[r2SCAN] Ca2ZnN2 (I4/mmm), neutral Ca vacancy (VCa), Ca-rich limit: ΔEf = 5.54 eV
[r2SCAN] wurtzite-stannite Cu2CdGeS4: static dielectric constant = 10.3